First-principles data

[DFT (r2SCAN)] Sc4C2BiP (P-6m2): Sc 3d PDOS at E_F (states/eV/Sc atom) = 0.10, C 2p PDOS at E_F (states/eV/C atom) = 0.034, Bi 6s PDOS at E_F (states/eV/Bi atom) = 0.017, Bi 6p PDOS at E_F (states/eV/Bi atom) = 0.32, P 3p PDOS at E_F (states/eV/P atom) = 0.39
[DFT (r2SCAN)] Cu2InSe3 (Cc): total magnetic moment per atom = 0.00 μB per atom
[DFT (r2SCAN)] SrGa4O7 (C2/c), Sr 3d core level, reference: strontium, in space group 225: core-level binding energy referenced to the VBM = 131.28 eV, shift in binding energy = -2.92 eV, core-level binding energy shift due to initial-state effects = -5.02 eV, final-state contribution to the core-level shift = 2.10 eV
[r²SCAN+rVV10 with HSE06 band edges] Sr2SnS4 (Ama2), F_S, 4b lattice site, (x, y, z) = (0.25, 0.07, 0.81), growth limit where this defect forms most easily: formation energy at the VBM for charge state +1 = -0.78 eV, formation energy at the VBM for charge state 0 = 1.61 eV, formation energy at the VBM for charge state -1 = 3.60 eV
[M06-SX] BaAg2SnSe4 (I-42m): calculated E_g = 0.88 eV; vs measured: BaAg2SnSe4 (orthorhombic, I222): band gap 1.42 eV
[DFT (r2SCAN)] Pd15P2 (R-3): modulus of rigidity = 28.8 GPa, modulus of elasticity in tension = 81.5 GPa, ν = 0.42, theoretical density = 10.8 g/cm3, bulk modulus = 162 GPa, universal anisotropy index A^U = 3.5
[r²SCAN shifted to the HSE06 gap] Rb2OsF6 (P-3m1): calculated E_onset − E_g = 1.43 eV, photon energy hν at the 10 per micron onset of direct absorption = 6.91 eV, absorption coefficient at 589 nm from direct transitions = 0.00 per μm, photovoltaic efficiency limit of a 0.5 μm film from direct optical transitions = 1.2 %
[GW (G0W0 from r²SCAN)] cubic strontium zirconium oxide: calculated direct band gap = 5.91 eV, Z factor at the valence band edge = 0.77, Z factor at the conduction band edge = 0.83, calculated band-gap energy (incl. SOC) = 5.46 eV, calculated smallest direct gap including spin–orbit coupling (SOC) = 5.84 eV
[r²SCAN+rVV10 shifted to the HSE06 gap] K2In2Te3 (C2/m): static refractive index n(0) = 2.54, high-frequency dielectric constant = 6.46, n at 589 nm = 2.97, birefringence in the long-wavelength limit = 0.057, birefringence value (Δn) at λ = 589 nm = 0.048, photon energy hν at the 1 per micron onset of direct absorption = 1.79 eV
[r²SCAN+rVV10] AgCoP (P4/nmm): total magnetic moment per atom = 0.21 μB per atom
[DFT (r2SCAN)] Ti2V2CN3 (Cmmm): longest Ti–neighbour distance in the first coordination sphere = 2.109 Å
[DFT (r2SCAN)] Ti3Se4(110) (C2/m), Se termination above Ti and Se: Se surface-atom displacement along the outward normal, referenced to the slab center = 0.10 Å